crystal; space group; lab value; functional; result
La3IrC4; C2/m; -; r2SCAN meta-GGA; "energy above hull 5 meV/atom; cohesive energy 6.61 eV/atom; states at Fermi level 0.20 per eV per atom; unenhanced Sommerfeld coefficient 3.76 mJ/(mol K²); density 7.56 g/cm³; formation energy with spin-orbit coupling -0.434 eV/atom"
Dy2OS2; P2_1/c; -; r2SCAN meta-GGA; "vibrational entropy (50 K) 13.5 J/(mol K); vibrational entropy (100 K) 44.5 J/(mol K); vibrational entropy (200 K) 101.0 J/(mol K); vibrational entropy (298 K) 142.5 J/(mol K); vibrational entropy (600 K) 224.5 J/(mol K); vibrational entropy (1000 K) 286.5 J/(mol K)"
MgNiPdGa; F-43m; -; r2SCAN meta-GGA; "energy above hull 85 meV/atom; cohesive energy 3.80 eV/atom; states at Fermi level 0.48 per eV per atom; unenhanced Sommerfeld coefficient 4.52 mJ/(mol K²); density 7.80 g/cm³"
Ca2Co3Ag; R-3m; -; PBEsol+DMFT; electronic heat capacity coefficient γ 120.00 mJ/(mol K²)
Ba2Y(BO3)2Cl; P21/m; -; r2SCAN meta-GGA; "isochoric heat capacity (50 K) 58 J/(mol K); isochoric heat capacity (100 K) 121 J/(mol K); isochoric heat capacity (200 K) 182 J/(mol K); isochoric heat capacity (298 K) 215 J/(mol K); isochoric heat capacity (600 K) 264 J/(mol K); isochoric heat capacity (1000 K) 284 J/(mol K)"
Co(VO)2(PO4)2·4H2O; P-1; -; r2SCAN+U; "isochoric heat capacity (50 K) 51 J/(mol K); isochoric heat capacity (100 K) 146 J/(mol K); isochoric heat capacity (200 K) 286 J/(mol K); isochoric heat capacity (298 K) 375 J/(mol K); isochoric heat capacity (600 K) 510 J/(mol K); isochoric heat capacity (1000 K) 578 J/(mol K)"
CdAlSbTe; Pmn21; -; r2SCAN+rVV10, harmonic, at constant volume; harmonic heat capacity at 298 K by r2SCAN 94.0 J/(mol K)
Ni5Si2; C2/c; Ni5Si2 (hexagonal, P321): density 7.58 g/cm³; r2SCAN meta-GGA; "energy above hull 84 meV/atom; cohesive energy 5.05 eV/atom; states at Fermi level 0.48 per eV per atom; unenhanced Sommerfeld coefficient 7.91 mJ/(mol K²); density 7.61 g/cm³"
La2PtTe; R3m; -; r2SCAN+rVV10; "energy above hull 75 meV/atom; cohesive energy 5.74 eV/atom; states at Fermi level 0.29 per eV per atom; unenhanced Sommerfeld coefficient 2.72 mJ/(mol K²); density 8.00 g/cm³; formation energy with spin-orbit coupling -1.445 eV/atom"
PdSnBiSb; Pm; -; PBEsol+DMFT; electronic heat capacity coefficient γ 3.524 mJ/(mol K²)
Nb; Fd-3m; "Nb (Im-3m): cohesive energy 7.5 eV per atom (298 K), Sommerfeld coefficient 7.8 mJ/(mol K²) (normal state, low-temperature specific heat); Nb (bcc, Im-3m): density 8.58 g/cm³ (293 K, X-ray diffraction)"; r2SCAN meta-GGA; "energy above hull 152 meV/atom; cohesive energy 6.28 eV/atom; states at Fermi level 0.93 per eV per atom; unenhanced Sommerfeld coefficient 2.18 mJ/(mol K²); density 8.22 g/cm³"
ordered IrIn0.2Ga0.8; P4/mmm; -; r2SCAN meta-GGA; "energy above hull 7 meV/atom; cohesive energy 5.33 eV/atom; states at Fermi level 0.28 per eV per atom; unenhanced Sommerfeld coefficient 1.32 mJ/(mol K²); density 15.57 g/cm³; formation energy with spin-orbit coupling -0.367 eV/atom"